[r2SCAN] Ruddlesden-Popper Sr2TiO4 in I4/mmm: VBM shift per unit temperature at 300 K excluding lattice expansion = 0.25 meV/K, zero-point renormalization of the valence band maximum at fixed lattice parameters = 278 meV, VBM renormalization at 300 K without thermal expansion = 308 meV
[r2SCAN+rVV10] Mo₂HgTe₄ in R3̄m: bulk elastic modulus = 37 GPa
[r2SCAN+rVV10] OsAgLiBr₆ in P3̄1c: effective mass of holes in the a–b plane = 2.9 m₀, m_h* (∥ c) = 6.0 m₀
[HSE06 + SOC] WSrBa₂O₆ in R3̄, mobile holes (h⁺): thermopower at 300 K for a doping level of 1e+18 cm⁻³ = 812 uV/K, thermopower at 300 K for a doping level of 1e+19 cm⁻³ = 614 uV/K, thermopower at 300 K for a doping level of 1e+20 cm⁻³ = 415 uV/K, thermopower at 300 K for a doping level of 1e+21 cm⁻³ = 214 uV/K
[r2SCAN] ordered AgIn₀.₅Al₀.₅O₂ in P3̄m1: bulk elastic modulus = 145 GPa
[r2SCAN] K₄Ti₂PO₄F₉ in P2₁/c: 3p orbital population per K atom (occupied states) = 6.0, centre of gravity of the occupied K 3p states with respect to the top of the valence band = -10.54 eV, 3d orbital population per Ti atom (occupied states) = 1.8, centre of gravity of the occupied Ti 3d states with respect to the top of the valence band = -3.92 eV, 3p orbital population per P atom (occupied states) = 1.0, centre of gravity of the occupied P 3p states with respect to the top of the valence band = -4.52 eV
[r2SCAN] AuKF₄ in I4/mcm: mean on-site force constant Φ_ii of K = 46 N/m, mean on-site force constant Φ_ii of Au = 581 N/m, mean on-site force constant Φ_ii of F = 142 N/m
[r2SCAN+rVV10] film of NbAs (103) (I4₁md) on SrCN₂ (011̄2) (R3̄m) (remark: this method failed a lab check: work of separation): interfacial work of separation = 0.62 J/m2
[LDA] TaTi₄C₅ in I4/m (remark: doubtful: it includes the strain energy of another functional's geometry): formation energy = -0.91 eV/atom
[r2SCAN+rVV10] NbInTe₃ in P1̄ (remark: the magnetic order is undecided): total magnetic moment per atom = 0.08 μ_B/atom
[r2SCAN+rVV10] SnC₆P₂H₁₈Cl₄ in P2₁/c: shear modulus of elasticity = 6 GPa, Young's modulus = 15 GPa
[r2SCAN] Nb₃SbP₆O₂₄ in R3: Pugh ratio (K/G) = 1.82, compressional wave velocity = 5.32 km s⁻¹, shear wave velocity = 3.00 km s⁻¹, mean sound speed = 3.33 km s⁻¹, T_D = 407 K, glass limit of κ_lat = 1.1 W m-1 K-1
[r2SCAN] Pt₃Ti₄Ta in Cmmm: cell volume per atom = 16.0 Å³ per atom
[r2SCAN+rVV10 with HSE06 band edges] NaI (100) (Fm3̄m) on AgYTe₂ (001) (P4̄2₁m): valence band step from AgYTe₂ to NaI = -2.01 eV, conduction band step from AgYTe₂ to NaI = 1.02 eV
[r2SCAN] InRh₃Mg₂ in Cmmm: unscreened Drude ħω_p = 5.88 eV, smallest principal value of unscreened ħω_p = 5.69 eV, lowest plasmon energy = 15.21 eV, −ε′/ε″ (633 nm) = 0.25, solar absorptivity of the opaque material = 38 %, visible light transmittance of a 10 nm film = 30 %
[r2SCAN] Mg₉YLa₂ in R3̄m: shear modulus of elasticity = 18.5 GPa, Young's modulus = 47.9 GPa, Poisson ratio = 0.29, mass per unit volume = 3.03 g/cm³, K = 38.9 GPa, Ranganathan–Ostoja-Starzewski anisotropy index = 0.39
[r2SCAN] LiCa2Ge3 in Pnnm: partial DOS of Ca 3d states at E_F per eV and Ca atom = 0.17, partial DOS of Ge 4s states at E_F per eV and Ge atom = 0.003, partial DOS of Ge 4p states at E_F per eV and Ge atom = 0.20
[HSE06] ordered HgS₀.₂₅Se₀.₂₅Te₀.₅ in C2 (remark: doubtful: it includes the strain energy of another functional's geometry): energy relative to the I4̄2m ordering = -10.05 meV per atom
[PBEsol] corundum-type V₂O₃ (remark: doubtful): lowest optical phonon frequency at Γ (imaginary shown as negative) = 228.2 cm-1
[r2SCAN] La₂GeSi₂ in Cmcm: total magnetic moment per atom = 0.00 μ_B/atom
[r2SCAN] BaSbF₅ in Pbcm, 300 K: intragrain lattice thermal conductivity along a for a grain size of 100 nm = 0.69 W m-1 K-1, b-axis lattice thermal conductivity of a single 100 nm grain = 0.68 W m-1 K-1, lattice thermal conductivity κ_L of an individual 100 nm crystallite along the c axis = 0.97 W m-1 K-1
[r2SCAN] SnPdY in Pnma: bulk elastic modulus = 100 GPa
[r2SCAN+U] Mo₃InLiO₈ in P3m1: zz component of the Li electric-field-gradient tensor in its principal axis system = -0.159 ×10²¹ V/m², EFG asymmetry parameter η at the Li site = 0.00, unsigned quadrupole coupling constant (QCC) of Li = 0.154 MHz, Li NQR frequency ν_NQR (highest line) = 0.077 MHz, zz component of the In electric-field-gradient tensor in its principal axis system = -4.52 ×10²¹ V/m², EFG asymmetry parameter η at the In site = 0.00
[r2SCAN] WSr₂N₃ in P1̄: zz component of the W electric-field-gradient tensor in its principal axis system = -23.3 ×10²¹ V/m², EFG asymmetry parameter η at the W site = 0.65